## Ti-Ag compound Ti4Ag (I4/mmm)
rMS-RPBEl results
conventional cell volume (Z = 2): 173.3 Å³

## CdSnSeTe (P4/mmm)
PET-MAD-S 1.6 (machine-learned potential) results
volume of the conventional unit cell: 110.7 Å³
number of atoms in the cell: 4

## GaPO4 (I-4)
r²SCAN results
unit cell volume (12 atoms): 178.4 Å³

## Cd2Hg2STe3 (P3m1)
r²SCAN results
cell volume V: 263.4 Å³
number of formula units Z: 1